crystal	space group	case	theory	result
V$_5$Fe$_3$ intermetallic	P4/mmm	-	r2SCAN meta-GGA	E above hull 19 meV/atom; crystal binding energy relative to isolated atoms 4.75 eV per atom; DOS at E$_F$ 0.74 per eV per atom; γ$_{bare}$ 13.92 mJ/(mol K²); volumetric mass density 6.86 g/cm3
ZrPt$_7$Ge$_2$ (zirconium platinum germanide)	I4/mmm	-	r2SCAN meta-GGA	E above hull 0.0 meV/atom; crystal binding energy relative to isolated atoms 6.05 eV per atom; DOS at E$_F$ 0.25 per eV per atom; γ$_{bare}$ 5.9 mJ/(mol K²); volumetric mass density 16.17 g/cm3; ΔE$_f$ with SOC -0.686 eV per atom
MgCo$_3$Si$_7$ (magnesium cobalt silicide)	R$\bar{3}$c	-	r2SCAN meta-GGA	E above hull 112 meV/atom; crystal binding energy relative to isolated atoms 4.66 eV per atom; DOS at E$_F$ 0.27 per eV per atom; γ$_{bare}$ 7.0 mJ/(mol K²); volumetric mass density 4.72 g/cm3
Ti2Co3CuGa2	P42/mcm	double counting: fixed, bands: pbesol, kelvin: 600	PBEsol+DMFT at 600 K with a fixed double counting	magnetic-ion share of the DMFT DOS at the gap edge where that share is smaller (0 if gapless or if a wide band sets the gap) 0.00 %; electronic heat capacity coefficient by DMFT 40.8 mJ/(mol K²)
Y$_8$GeTe$_4$S$_3$	R$\bar{3}$m	-	r²SCAN+rVV10	E above hull 24 meV/atom; crystal binding energy relative to isolated atoms 5.46 eV per atom; DOS at E$_F$ 0.41 per eV per atom; γ$_{bare}$ 15.4 mJ/(mol K²); volumetric mass density 5.68 g/cm3; ΔE$_f$ with SOC -1.826 eV per atom
ScTiAu2	P2/m	2 + 2 superlattice	PBEsol+DMFT	Sommerfeld coefficient γ 17.688 mJ/(mol K²)
Ni$_3$Te$_4$ (nickel telluride)	R$\bar{3}$m	-	PBEsol+DMFT	Sommerfeld coefficient γ 15.848 mJ/(mol K²)
Ta$_2$CrAg intermetallic	P4/mmm	-	PBEsol+DMFT	Sommerfeld coefficient γ 8.300 mJ/(mol K²)
Y$_4$Co$_2$Zn$_3$ intermetallic	P2/m	-	r2SCAN meta-GGA	E above hull 59 meV/atom; crystal binding energy relative to isolated atoms 3.62 eV per atom; DOS at E$_F$ 0.60 per eV per atom; γ$_{bare}$ 12.69 mJ/(mol K²); volumetric mass density 5.98 g/cm3
Bi$_5$Ga$_2$O$_{12}$ (bismuth gallium oxide)	C2/m	-	r2SCAN meta-GGA	E above hull 61 meV/atom; crystal binding energy relative to isolated atoms 4.05 eV per atom; DOS at E$_F$ 0.33 per eV per atom; γ$_{bare}$ 14.8 mJ/(mol K²); volumetric mass density 8.91 g/cm3; ΔE$_f$ with SOC -1.229 eV per atom
Y$_4$Ga$_2$Ge$_5$ (yttrium gallium germanide)	P2/m	-	r2SCAN meta-GGA	E above hull 0.0 meV/atom; crystal binding energy relative to isolated atoms 4.56 eV per atom; DOS at E$_F$ 0.25 per eV per atom; γ$_{bare}$ 6.6 mJ/(mol K²); volumetric mass density 6.10 g/cm3
Ti$_6$CN	C2/m	-	r2SCAN meta-GGA	E above hull 60 meV/atom; crystal binding energy relative to isolated atoms 5.84 eV per atom; DOS at E$_F$ 0.66 per eV per atom; γ$_{bare}$ 12.48 mJ/(mol K²); volumetric mass density 4.57 g/cm3